First-principles data

Task: estimate the r²SCAN+rVV10 result for orthorhombic CsInZr2O6 [Immm, No. 71].
Answer: magnetic moment 0.00 μB per formula unit

Task: estimate the DFT-PBEsol result for DyAgCu4 [F-43m] (remark: doubtful: the run may have ended in a false, metastable or unconverged electronic or spin state; other calculations of this phase find no net moment).
Answer: total magnetic moment 4.80 μB per formula unit

Task: estimate the DFT-r2SCAN result for monoclinic Mo3ZnSi5 [C2, No. 5].
Answer: total spin moment per formula unit 0.00 μB

Task: estimate the r²SCAN+U result for triclinic Ba7CaLa16Cu4Pt4O40 [P1, No. 1] (remark: the magnetic order is undecided).
Answer: total spin moment per formula unit 4.00 μB

Task: estimate the DFT-r2SCAN result for orthorhombic BaSrCa2Si2 [Pmc2_1, No. 26].
Answer: total spin moment per formula unit 0.00 μB

Q: What does DFT-r2SCAN give for Mg14ZnAl [P-6m2]?
A: The magnetic moment per formula unit is 0.00 μB.

Task: estimate the r²SCAN+rVV10 result for tetragonal CuGa2PS2 [I-4m2, No. 119].
Answer: total magnetic moment 0.00 μB/formula unit

Q: What does DFT (LDA) give for cubic HfFe2Al [Fm-3m, No. 225] (remark: doubtful: the smearing may have much effect on the result; other calculations of this phase find no net moment)?
A: The total magnetic moment is 0.66 μB per formula unit.

Task: estimate the DFT-r2SCAN result for Y3AgAl [Cmcm].
Answer: magnetic moment per formula unit 0.00 μB

Task: estimate the r²SCAN+rVV10 result for cubic ZnIr2S4 [Fd-3m, No. 227].
Answer: net moment per formula unit 0.00 μB

Q: What does DFT-r2SCAN give for hexagonal MnNiGa [P6_3/mmc, No. 194]?
A: The net magnetic moment per formula unit is 3.94 μB.

Task: estimate the r²SCANh result for corundum-type dititanium trioxide.
Answer: magnetic moment 0.00 μB/formula unit

Task: estimate the PBEsol+U result for orthorhombic Mg2ZnNiO4 [Cmmm, No. 65] (remark: not the ground state).
Answer: total magnetic moment per formula unit 2.0 μB

Task: estimate the DFT-HSE06 result for tetragonal Ni2AuZn [P4/mmm, No. 123] (remark: doubtful: the cell isn't fully relaxed).
Answer: net moment 0.99 μB per formula unit

Task: estimate the r²SCAN-L result for Hf3Pd4Ge [Im-3m].
Answer: net magnetic moment per formula unit 0.00 μB

Task: estimate the DFT-PBEsol result for tetragonal Ir2TaGa [I4/mmm, No. 139].
Answer: total spin moment per formula unit 0.00 μB